compound; symmetry; case; method; remark; result
Ta2Pd3Se8; Pbam; interstitial Pd, in the growth that favours it most; r²SCAN with HSE06 band edges; further charges may be stable; formation energy with Fermi level in mid gap 0.64 eV
BaV(SO4)2; R-3; -; HSE; -; calculated least direct gap 4.79 eV
BiNbO4; I41/a; -; r²SCAN; -; formation energy -2.3 eV per atom
C19H15FeNO3; P-1; -; r²SCAN+rVV10; -; formation energy 0.0 eV per atom